tetragonal Cs₂HgPtF₆ (space group I4/mmm, no. 139) by r2SCAN+rVV10 -> unit-cell volume (Z = 2) 389.6 Å³
hexagonal GeNbS₂ (space group P6₃/mmc, no. 194) by DFT (PBE) -> volume of the unit cell 158.2 Å³, number of formula units Z 2, volume per atom 19.77 Å³
monoclinic Hf₂NbZr₂N₅ (space group C2/m, no. 12) by SevenNet-0 (machine-learned potential) -> conventional cell volume (Z = 2) 236.8 Å³
CaZn3Ge2 (space group C2/m) by PET-MAD-S 1.6 (machine-learned potential) -> conventional cell volume (Z = 4) 446.5 Å³
orthorhombic BaAlSn₃ (space group Cmcm, no. 63) by DFT (r2SCAN) -> volume of the conventional unit cell 595.8 Å³, number of atoms in the cell 20, volume per atom 29.79 Å³
MgZnAs2 (space group P212121) by r2SCAN+rVV10 -> volume of the unit cell 328.3 Å³, number of formula units Z 4
orthorhombic Ga₂In₃BN₆ (space group Amm2, no. 38) by PET-OMAD-S (machine-learned potential) -> unit cell volume 262.7 Å³, number of atoms in the cell 24
tetragonal TaNb₂Mn₃ (space group P4/mmm, no. 123) by DFT (r2SCAN) -> unit-cell volume 85.04 Å³, number of atoms in the cell 6
monoclinic Zr₅NbB₅ (space group C2/m, no. 12) by MACE-MPA-0 (machine-learned potential) -> unit cell volume (22 atoms) 338.1 Å³
rhombohedral NbSn₃S₈ (space group R3̄m, no. 166) by DFT (r2SCAN) -> unit cell volume (hexagonal axes, 36 atoms) 844.9 Å³
tetragonal ScZrAl (space group P4/nmm, no. 129) by DFT (LDA) -> cell volume (6 atoms) 118.1 Å³, volume per atom 19.68 Å³
rhombohedral NaLaHgSe₃ (space group R3m, no. 160) by r2SCAN+rVV10 -> cell volume (hexagonal axes, 18 atoms) 513.4 Å³